DFT results

r2SCAN gives the (001) surface plane of RuZn3 (space group I4/mmm) (2 Zn termination above Zn and, on the other side, Zn termination above Ru) a mean surface energy of 1.70 J/m² and a mean tensile surface stress averaged over directions of 1.8 N/m.

r2SCAN gives the (101) surface plane of Zn3Se2S (space group Cc) (Zn3Se2S termination above Zn3Se2S) a mean surface energy of 0.46 J/m² and a mean tensile surface stress averaged over directions of 0.3 N/m.

r2SCAN predicts that the (001) surface plane of LaCuAl3 (space group I4mm) (La termination above Al and, on the other side, Cu termination above 2 Al) has a mean surface energy of 1.46 J/m² and a mean tensile surface stress averaged over directions of 0.4 N/m.

r2SCAN+rVV10 gives the (10-10) surface plane of Ge3Te2Se (space group P3m1) (a half layer of GeTe termination above GeTe and, on the other side, a half layer of GeTe termination above GeSe) a mean surface energy of 0.52 J/m² and a mean tensile surface stress averaged over directions of 0.4 N/m.

r2SCAN predicts that the (011) surface of Ta3B4 (space group Immm) (ending in half a plane of Ta over B and, on the other side, ending in half a plane of Ta over Ta and Ta) has a mean surface energy of 3.82 J/m² and a mean tensile surface stress averaged over directions of 3.3 N/m.

r2SCAN predicts that the (100) surface plane of MnCoAl2 (space group P4/mmm) (MnCo termination above 2 Al and, on the other side, 2 Al termination above MnCo) has a mean surface energy of 2.30 J/m² and a mean tensile surface stress averaged over directions of 1.5 N/m.